First-principles data

Q: What does r2SCAN+rVV10 give for Na3PaSc2Te6 in C2/m?
A: The Bader volume averaged over Na sites is 9.9 Å^3, the Bader volume averaged over Sc sites is 12.4 Å^3, the Bader volume averaged over Pa sites is 23.5 Å^3 and the Bader volume averaged over Te sites is 46.2 Å^3.

Task: estimate the r2SCAN+U result for F6FeFr2Na in Fm-3m.
Answer: Bader volume averaged over Fr sites 34.1 Å^3, Bader volume averaged over Na sites 9.3 Å^3, Bader volume averaged over Fe sites 7.3 Å^3 and Bader volume averaged over F sites 15.0 Å^3

Q: What does r2SCAN give for monoclinic O7P2Si?
A: The Bader volume averaged over Si sites is 2.4 Å^3, the Bader volume averaged over P sites is 2.7 Å^3 and the Bader volume averaged over O sites is 14.3 Å^3.

Q: What does r2SCAN give for Ag15Sr2Zn2 in R-3m?
A: The Bader volume averaged over Sr sites is 19.9 Å^3, the Bader volume averaged over Ag sites is 20.2 Å^3 and the Bader volume averaged over Zn sites is 17.5 Å^3.

Task: estimate the r2SCAN result for GaLaRh in Pnma.
Answer: Bader volume averaged over La sites 21.9 Å^3, Bader volume averaged over Rh sites 22.7 Å^3 and Bader volume averaged over Ga sites 17.9 Å^3

Q: What does r2SCAN give for rutile-type H2Mg?
A: The Bader volume averaged over Mg sites is 5.8 Å^3 and the Bader volume averaged over H sites is 12.2 Å^3.

Task: estimate the r2SCAN result for O12RaSr2Y6 in P-6.
Answer: Bader volume averaged over Ra sites 26.2 Å^3, Bader volume averaged over Sr sites 16.3 Å^3, Bader volume averaged over Y sites 12.5 Å^3 and Bader volume averaged over O sites 15.4 Å^3

Q: What does r2SCAN+rVV10 give for Cu2PuSe4Tl2 in C2/m?
A: The Bader volume averaged over Tl sites is 29.5 Å^3, the Bader volume averaged over Cu sites is 13.6 Å^3, the Bader volume averaged over Pu sites is 19.6 Å^3 and the Bader volume averaged over Se sites is 28.3 Å^3.